Simulation summary

r²SCAN predicts that Sr$_2$Ag$_3$Ge [Pmm2] has a volume per atom of 25.9 Å³ per atom.
LDA gives BiSbSe$_2$Te [Cm] an ω$_{max}$(Γ) of the simulation cell of 178.7 cm⁻¹.
r²SCAN+rVV10 gives Ir(111) grown on V$_3$Ge(100), coincidence cell 3 an interface separation energy of 5.52 J/m2, a closest atomic contact across the interface of 2.47 Å and a work function of Ir minus that of V$_3$Ge of 1.31 eV.
r²SCAN predicts that BiMgVO$_5$(10$\bar{2}$) [P2$_1$/c] (terminated by O over BiO, O, V, Mg and O) has an isotropic part of the surface stress tensor (positive for tension) of 0.9 N/m.
r²SCAN+rVV10 shifted to the HSE06 gap predicts that CsAcMnS$_4$ [P2$_1$/m] has a calculated onset energy in excess of the band gap E$_g$ of 0.03 eV, a photon energy at which the direct absorption coefficient reaches 10 μm⁻¹ of 2.31 eV, a direct absorption coefficient at 589 nm of 1.2 per μm and an ideal solar conversion efficiency of a 0.5 micron thick PV cell without phonon-assisted absorption of 27.8 %.
r²SCAN gives ZrNiCu [Cmcm] an avg. Bader vol. (Zr) of 14.1 Å^3, an avg. Bader vol. (Ni) of 16.0 Å^3 and an avg. Bader vol. (Cu) of 14.1 Å^3.
HSE06 predicts that SrNiC$_2$ [Amm2] has a clamped-ion dielectric permittivity ε(∞) of 8.71, an index of refraction of 2.95, a birefringence of 0.795, a below-gap reflectance of 0.244 and an electronic part of the polarisability (α$_{el}$) of 9.64 Å³ per formula unit.
r²SCAN+rVV10 predicts that KPrS$_2$(10$\bar{1}$4) grown on Si(100) has a closest atomic contact across the interface of 2.21 Å and a potential step due to the interface dipole of -1.29 eV.
r²SCAN gives Tl$_2$Cu(CO$_3$)$_2$ [P2$_1$/c] a m$_e$* of 36.00 m_0.
HSE06 gives BCl<sub>2</sub>KSe<sub>3</sub>Zn<sub>2</sub> [R32] a calculated band-gap energy of 3.53 eV.
HSE06 predicts that the F$_{\mathrm{S}}$ defect in CsSmSiS$_4$ [P2$_1$2$_1$2$_1$] (Wyckoff position 4a (0.05, 0.51, 0.09)) (remark: 4f levels left out) has an ε(−/+) − E$_v$ of 2.89 eV and an E$_c$ − ε(−/+) of 0.93 eV.
In the lab, TaTe2 (monoclinic, C2/m) shows a density of 9.4 g/cm³ (298 K). r²SCAN+rVV10 gives 2H-TaTe$_2$ [P6$_3$/mmc] an energy above the convex hull of 26 meV per atom, a density of 8.75 g/cm3 and an E$_{form}$ (SOC) of -0.397 eV atom⁻¹.